{"formula": "RbKZrBr6", "sg": "P-31c, no. 163", "xc": "r2SCAN+rVV10", "formation energy [eV per atom]": -1.78}
{"formula": "Mn2FeB2", "sg": "P4/mbm, no. 127", "xc": "r2SCAN", "volume [Å³ per atom]": 8.9}
{"formula": "ordered TiGe0.5Si1.5", "sg": "C222_1, no. 20", "case": "V_Si migration, path: the easiest that leads in all three directions", "xc": "r2SCAN on a learned potential's paths", "migration barrier in all three directions [eV]": 0.78}
{"formula": "NiSnTe", "sg": "Pca2_1, no. 29", "xc": "r2SCAN", "field gradient Vzz (Ni) [×10²¹ V/m²]": -2.20, "field gradient's asymmetry (Ni)": 0.18, "quadrupole coupling size (Ni) [MHz]": 8.60, "highest NQR line (Ni) [MHz]": 4.32, "field gradient Vzz (Sn) [×10²¹ V/m²]": 16.5, "field gradient's asymmetry (Sn)": 0.38}